Calculated properties

r2SCAN+U gives defect chalcopyrite CdGa2S4 [I-4] a K0 of 44 GPa.

r²SCAN gives Pb2UTeO8 [P21/c] a K0 of 78 GPa.

r²SCAN gives IrSi2 [Fm-3m] a K0 of 201 GPa.

r²SCAN predicts that intermetallic MoOs3Al2 [P-3m1] has a K0 of 285 GPa.